Simulation summary

tetragonal SiTiY (100) in P4/nmm, top layer SiTiY, then SiTiY | r²SCAN | site-projected magnetic moment of the outermost Ti atoms: 0.88 Bohr magnetons
amorphous HfO2 covered by largely disordered IrLu, interfacial oxygen 2 nm⁻² | r2SCAN with HSE06 band edges (remark: a learned potential made the glass; doubtful) | p-type SBH: 4.467 eV